Calculated properties

- Ag7TaS6 [Cm]: r2SCAN meta-GGA unit cell volume 597.2 Å³, number of atoms in the cell 28
- AgCd3InS5 [P1]: r2SCAN meta-GGA unit cell volume (Z = 2) 501.8 Å³
- PdCuZn2 [P4/mmm]: HSE06 hybrid DFT unit cell volume (Z = 1) 54.79 Å³
- SnRu6Mo12Se24 [P-1]: r2SCAN meta-GGA unit cell volume (43 atoms) 929.7 Å³, volume per atom 21.62 Å³
- TaCu3 [Fm-3m]: AM05 unit cell volume (16 atoms) 205.7 Å³, volume per atom 12.86 Å³
- CsTlHgBr6 [P312]: r2SCAN+rVV10 unit cell volume (Z = 1) 355.7 Å³
- Zr5C4N [Immm]: r2SCAN meta-GGA unit cell volume 257.6 Å³, number of formula units Z 2
- Mg2Co5B4 [Pbam]: r2SCAN meta-GGA unit cell volume (22 atoms) 206.4 Å³, volume per atom 9.380 Å³
- HfZr2Ir6Pt3 [C2/m]: r2SCAN meta-GGA unit cell volume 374.6 Å³, number of formula units Z 2
- AuAg2PdIn [R3m]: r2SCAN meta-GGA unit cell volume (hexagonal axes) 268.8 Å³, number of formula units Z 3
- Ba3Dy4O9 [R3]: r2SCAN meta-GGA unit cell volume (hexagonal axes, 48 atoms) 816.5 Å³
- Na2NdCrSb2 [C2/m]: DFT (PBE) unit cell volume (Z = 4) 727.0 Å³, volume per atom 30.29 Å³
- Ta3V6WGe2 [P3m1]: DFT (PBEsol) unit cell volume (12 atoms) 172.7 Å³, volume per atom 14.39 Å³
- Sr5SeS3Te [Cm]: r2SCAN meta-GGA unit cell volume 605.5 Å³, number of formula units Z 2
- NbVP8 [C2]: PET-OMAD-S (machine-learned potential) unit cell volume (Z = 2) 323.9 Å³, volume per atom 16.19 Å³
- K2Sn2S5 [C2/c]: DFT (PBE) unit cell volume 1006 Å³, number of formula units Z 4
- YbHg2 [P6/mmm]: DFT (PBEsol) unit cell volume 69.96 Å³, number of atoms in the cell 3, volume per atom 23.32 Å³
- YAl3S6 [R-3m]: r2SCAN+rVV10 unit cell volume (hexagonal axes) 609.6 Å³, number of atoms in the cell 30, volume per atom 20.32 Å³
- ZnGa3Y4 [Imm2]: DFT (PBEsol) unit cell volume (Z = 2) 365.5 Å³
- Pd3Te4 [C2/m]: r2SCAN meta-GGA unit cell volume (14 atoms) 330.8 Å³
- Ti3WO9 [C2]: r2SCAN+U unit cell volume 563.2 Å³, number of atoms in the cell 52
- MnSn2SbSe5 [Cmc21]: r2SCAN+rVV10 unit cell volume 922.0 Å³, number of atoms in the cell 36, volume per atom 25.61 Å³
- Sc3Y2N5 [I4/mmm]: DFT (PBEsol) unit cell volume 250.2 Å³, number of formula units Z 2, volume per atom 12.51 Å³
- Mg3Cu2O5 [Immm]: SevenNet-l3i5 (machine-learned potential) unit cell volume 204.4 Å³, number of formula units Z 2
- CsRb4SnP3 [C2/m]: r2SCAN+rVV10 unit cell volume (36 atoms) 1195 Å³, volume per atom 33.19 Å³
- Mn6Fe2Co [Immm]: PET-OMat-S (machine-learned potential) unit cell volume (18 atoms) 200.5 Å³
- L12 Pd3Fe [Pm-3m]: DFT (PBEsol) unit cell volume 55.76 Å³, number of atoms in the cell 4
- CoTcO3 [R-3]: r2SCAN meta-GGA unit cell volume (hexagonal axes) 315.0 Å³, number of formula units Z 6
- CrB-type NiB: DFT-LDA unit cell volume 60.86 Å³, number of atoms in the cell 8
- Bi2I4O13 [P212121]: LAK unit cell volume 1250 Å³, number of atoms in the cell 76
- TiOsTe [F-43m]: DFT-LDA unit cell volume (12 atoms) 223.4 Å³
- Hf3ZrC3P [Pmmm]: r2SCAN meta-GGA unit cell volume 111.5 Å³, number of formula units Z 1